Simulation summary

BeTe in F-43m, carriers: holes
functional: a thermal average over PBEsol's bands (fitted to HSE06's, with spin-orbit coupling)
HSE06 hole conductivity mass m*_cond: 0.370 m_e